First-principles data

SrPd4In6 in No. 121; PBEsol; calculated band gap 0.0 eV
AuPb in No. 11; r2SCAN; calculated band gap 0.0 eV
Y2PtGa2, (010)-oriented slab, film thickness ~8 Å, plane indexed on the ordered lattice, Pb replacing the outermost Ga atoms; HSE06; calculated band gap 0.0 eV
W5MoN6 in No. 156; HSE06; calculated band gap 0.0 eV
YLuV2Se8 in No. 82, biaxially strained by -0.75% in the (001) plane; HSE12; calculated band gap 1.2 eV
Rb2Ge3Br8 in No. 12; r2SCAN+rVV10; calculated band gap 2.9 eV
(NH4)2SO3·H2O in No. 14; HSE06; calculated band gap 6.3 eV
In2AuSn2 in P3m1; r2SCAN+SOC; calculated band gap 0.0 eV
Hf2CSi in No. 194; HSE06; calculated band gap 0.0 eV
C12H12NaO12Tb in C2221; HSE06 (remark: 4f levels left out); calculated band gap 3.8 eV
LuAu4Sn in P6/mmm; HSEsol; calculated band gap 0.0 eV
C12H13NO8 in No. 2; HSE06; calculated band gap 4.3 eV
HfRhCuZn in I-4m2; HSE06; calculated band gap 0.0 eV
Na2H2S in No. 139; HSE06; calculated band gap 4.8 eV
Mg2CdZn2Te5 in I-4m2; HSE06; calculated band gap 2.3 eV
MgCd2Zn4Te7 in No. 160, biaxially strained by +0.75% in the (0001) plane; optB88-vdW; calculated band gap 0.9 eV